Calculated properties

When rhombohedral ErRbS2 (#166) is calculated with r2SCAN+rVV10 shifted to the HSE06 gap (remark: 4f levels left out), the photon energy at which the direct absorption coefficient reaches 1 μm⁻¹ is 4.03 eV, the theoretical E_onset − Eg is 0.80 eV, the photon energy at which the direct absorption coefficient reaches 10 μm⁻¹ is 4.07 eV, the linear absorption coefficient (direct transitions, 589 nm) is 0.00 per μm and the theoretical maximum power conversion efficiency of a 0.5 μm thick solar cell from direct absorption is 0.0 %.

When cubic Ti4O (#221) is calculated with DFT (r2SCAN), the D(E) averaged from about 0.2 eV below to about 0.2 eV above EF is 0.717 states/eV per atom, the isotropically averaged Drude plasma energy is 3.958 eV and the product of resistivity and electron mean free path, averaged over directions is 11.36 10⁻¹⁶ Ω m².